Computed values

r2SCAN+rVV10 shifted to the HSE06 gap run on orthorhombic Bi3AsS6 [#36] finished: computed optical absorption onset relative to Eg = 0.13 eV, direct absorption onset at α = 10 μm⁻¹ = 2.21 eV, optical absorption coefficient for vertical transitions at a wavelength of 589 nm = 5.4 per μm, ideal solar conversion efficiency of a 0.5 micron thick PV cell without phonon-assisted absorption = 19.4 %